First-principles data

crystal  space group  theory  calculated smallest direct gap [eV]
SnCdBr6  R-3, rhombohedral  BEEF-vdW  0.871